## Pm-3m SrMnO3(110) on Fm-3m CsH(110)
r2SCAN+rVV10 results
shortest nearest-neighbour distance across the interface: 1.66 angstrom

## tetragonal tantalum borate (110) covered by hexagonal ThIr5(0001)
r2SCAN+rVV10 results
shortest nearest-neighbour distance across the interface: 2.26 angstrom